Computed values

We ran HSE on Cu₂Te₂O₅Cl₂ in P4̄, no. 81 and found that its calculated band gap is 3.41 eV. We ran HSE on BaAg₂SnTe₃S in P1, no. 1 and found that its calculated band gap is 0.78 eV.